Calculated properties

DFT (LDA) gives a neutral H interstitial in Y3AgIn5 (P31m) (27-atom cell, from the pure elements) (remark: doubtful: it includes the strain energy of another functional's geometry) an E_f of -0.4 eV. SevenNet-l3i5 (machine-learned potential) predicts that neutral antisite Al on the Ru sublattice (14-fold site) in rhombohedral Ru₃PtAl₄ (R3̄m) (32-atom cell, from the pure elements) has an E_f of 0.6 eV. vdW-DF2 predicts that a neutral Te vacancy (next to 3 Cd and 1 Mg) in monoclinic MgCd₂HgTe₄ (Pm) (32-atom cell, from the pure elements) (remark: doubtful: it includes the strain energy of another functional's geometry) has an E_f of 1.6 eV. rMS-RPBEl gives neutral C in an interstitial position in rhombohedral Mg₄YCu₂ (R3̄m) (28-atom cell, from the pure elements) (remark: doubtful: it includes the strain energy of another functional's geometry) an E_f of 1.1 eV. DFT-r2SCAN predicts that a neutral S vacancy in Cs2Lu2Bi2S (I4/mmm) (35-atom cell, from the pure elements) has an E_f of 4.7 eV. BLYP gives a neutral In vacancy in hexagonal Mg₃Ir₂RhIn₃ (P6̄2m) (27-atom cell, from the pure elements) (remark: doubtful: it includes the strain energy of another functional's geometry) an E_f of 0.6 eV. DFT-HSE06 predicts that a neutral Ga-on-Zn antisite in Ir2ZnGa (P4/mmm) (32-atom cell, from the pure elements) (remark: doubtful: it includes the strain energy of another functional's geometry) has an E_f of -0.9 eV. DFT-HSE06 gives a neutral Zr vacancy (next to 3 C) in trigonal Zr₃InCN (P3̄m1) (36-atom cell, from the pure elements) (remark: doubtful: it includes the strain energy of another functional's geometry) an E_f of 5.7 eV. DFT-PBEsol predicts that a neutral B vacancy (next to 2 N and 2 P) in B5N4P (Imm2) (70-atom cell, from the pure elements) (remark: doubtful: the cell isn't fully relaxed) has an E_f of -0.9 eV. DFT-HSE06 gives neutral interstitial C in tetragonal LaCoBC (P4/nmm) (32-atom cell, from the pure elements) (remark: doubtful: it includes the strain energy of another functional's geometry) an E_f of -1.0 eV. HSE06+D3(BJ) gives a neutral Nb interstitial in TaNb2MoS8 (P-6m2) (48-atom cell, from the pure elements) (remark: doubtful: it includes the strain energy of another functional's geometry) an E_f of -2.8 eV. DFT-PBEsol gives a neutral Ti vacancy (site 1 of 2) in Ti3NbRu3Co (Amm2) (32-atom cell, from the pure elements) an E_f of 3.0 eV. DFT-PBEsol gives a neutral Pt-on-La antisite in La2Pt4SnSi3 (P-4m2) (30-atom cell, from the pure elements) an E_f of 4.5 eV. WC predicts that neutral interstitial Au in orthorhombic La₄Pt₃Au (Pmm2) (32-atom cell, from the pure elements) (remark: doubtful: it includes the strain energy of another functional's geometry) has an E_f of 0.7 eV. DFT-r2SCAN gives a neutral In vacancy (site 3 of 4) in rhombohedral In₄GaAl₂As₇ (R3m) (42-atom cell, from the pure elements) an E_f of 3.4 eV. DFT-r2SCAN gives a neutral Al vacancy in aluminate sodalite Ca₄Al₆O₁₂Te (Al-rich) an E_f of 12.9 eV. DFT-r2SCAN gives a neutral Rh vacancy in DyRh2Si2 (I4/mmm) (Rh-rich) an E_f of 2.8 eV. PET-OMat-S (machine-learned potential) predicts that a neutral S vacancy (next to 1 Be and 3 Zn) in Be2Zn3S3Se2 (R3m) (40-atom cell, from the pure elements) has an E_f of 3.8 eV. r2SCAN+SOC predicts that neutral antisite Al on the La sublattice in tetragonal La₂Rh₄AlGe₃ (P4̄m2) (40-atom cell, from the pure elements) (remark: doubtful: it includes the strain energy of another functional's geometry) has an E_f of 3.1 eV. DFT-r2SCAN gives a neutral In vacancy in Sc2Cu2In (P4/mbm) (In-rich) (remark: ends as Cu on In's site beside a vacancy of Cu) an E_f of 2.3 eV. DFT-r2SCAN gives a neutral W vacancy in monoclinic ZnWO₄ (W-rich) an E_f of 14.0 eV. DFT-r2SCAN predicts that a neutral S vacancy in tetragonal Y₂SiS (I4₁/amd) (S-rich) has an E_f of 5.1 eV. DFT-r2SCAN predicts that a neutral O vacancy (site 7 of 8) in monoclinic HfTa₂TiO₈ (Cm) (36-atom cell, from the pure elements) has an E_f of 6.3 eV. DFT-r2SCAN predicts that a neutral Rh vacancy in orthorhombic ZrRhSi₂ (Pnma) (Rh-rich) has an E_f of 2.8 eV. rVV10 gives a neutral W vacancy (next to 2 Se and 4 Te) in orthorhombic WMoSeTe₃ (Pmm2) (24-atom cell, from the pure elements) an E_f of 2.6 eV. PET-OMAD-S (machine-learned potential) gives a neutral Te vacancy (site 3 of 6) in rhombohedral Cd₈SSeTe₆ (R3m) (48-atom cell, from the pure elements) an E_f of 2.3 eV. r2SCAN+U predicts that a neutral Cr vacancy in beta-CrPO₄ (Cr-rich) has an E_f of 9.3 eV. r2SCAN+D4 predicts that a neutral I vacancy (2-fold site) in monoclinic AlBrI₂ (Cm) (36-atom cell, from the pure elements) (remark: doubtful: it includes the strain energy of another functional's geometry) has an E_f of 4.0 eV. DFT-r2SCAN gives a neutral S vacancy in Ba7Ge2S6 (Imm2) (S-rich) an E_f of 4.2 eV. DFT-r2SCAN predicts that a neutral Rb vacancy in tetragonal Rb₂MgMnF₆ (P4/mmm) (30-atom cell, from the pure elements) (remark: not the ground state) has an E_f of 3.9 eV. r2SCAN+rVV10 gives a neutral Sb vacancy in tetragonal Lu₅Ag₂Sb (I4/mcm) (Sb-rich) an E_f of 4.3 eV. DFT-PBEsol predicts that a neutral Mn vacancy (site 2 of 2) in monoclinic K₂Mn₃S₄ (P2/c) (36-atom cell, from the pure elements) (remark: not the ground state) has an E_f of 0.1 eV.